Calculated properties

the ZnSe (110) [F-43m]/CaSnO3 (100) [Pnma] interface, lattice match 2 was studied in r2SCAN+rVV10, where its work of separation W_sep equals 1.20 J/m^2, its shortest interfacial contact distance equals 2.00 Å and its interfacial dipole equals 0.831 eV.